DFT results

r²SCAN+rVV10 run on ZnAl2TeSe3 in P1, No. 1 finished: molar heat capacity at constant volume at 50 K = 55.3 J/(mol K), molar heat capacity at constant volume at 100 K = 103.6 J/(mol K), molar heat capacity at constant volume at 200 K = 146.3 J/(mol K), molar heat capacity at constant volume at 298 K = 160.3 J/(mol K), molar heat capacity at constant volume at 600 K = 170.8 J/(mol K), molar heat capacity at constant volume at 1000 K = 172.9 J/(mol K)
r2SCAN run on Zr3N2 in Immm, No. 71 finished: molar heat capacity at constant volume at 50 K = 14.5 J/(mol K), molar heat capacity at constant volume at 100 K = 46.0 J/(mol K), molar heat capacity at constant volume at 200 K = 84.0 J/(mol K), molar heat capacity at constant volume at 298 K = 102.0 J/(mol K), molar heat capacity at constant volume at 600 K = 118.0 J/(mol K), molar heat capacity at constant volume at 1000 K = 122.5 J/(mol K)